DFT (r2SCAN) run on MnP-type nickel monosilicide (Pnma) finished: r2SCAN square-wire resistivity ρ (w = 8 nm, T = 300 K) = 17.0 micro-ohm cm
PBEsol, quasi-harmonic to first order run on Al2NiMo2B2 (Cmmm) finished: orientationally averaged linear TEC α at T = 300 K (GGA-PBEsol) = 8.0 ppm/K, average αL (PBEsol, 300–1000 K) = 9.2 ppm/K, Grüneisen γ (PBEsol, 300 K) = 1.75, PBEsol thermal pressure coefficient at 300 K = 5.13 MPa/K
DFT (PBEsol) run on Th2KN3 (Immm) finished: average volume per atom = 17.7 Å³/atom
DFT (r2SCAN) run on zincblende boron phosphide finished: density ρ = 2.97 g/cm3, E_compound − E_competing phases = -294 meV per atom, atomization energy per atom = 5.27 eV atom⁻¹; vs observed: density = 2.9 g/cm³ (cubic, 298 K), cohesive energy = 5.04 eV per atom (heats of formation)
r2SCAN+rVV10 run on Cr3NiO6 (R3) finished: largest atom-resolved magnetic moment = 2.22 μB, μ_0M_s = 0.00 T
r2SCAN+U run on Cu2CoF9 (P-3m1) finished: density ρ = 3.75 g/cm3, E_compound − E_competing phases = 36 meV per atom
DFT (r2SCAN) run on ZnNaP (P-6m2) finished: average volume per atom = 20.6 Å³/atom
SCAN run on TaAu (P4/mmm) finished: calculated energy band gap = 0.00 eV